Simulation summary

SnPd2Sb (space group Amm2) / DFT-PBEsol / unit cell volume (Z = 2) 150.9 Å³ / volume per atom 18.86 Å³
ZrAgSe2 (space group P-3m1) / optB88-vdW / unit cell volume (Z = 1) 87.56 Å³ / volume per atom 21.89 Å³